Computed values

RuSn [Pm-3m, No. 221] by r2SCAN meta-GGA => interband ε_2 at 3 eV 16, interband ε_2 at 5 eV 7.5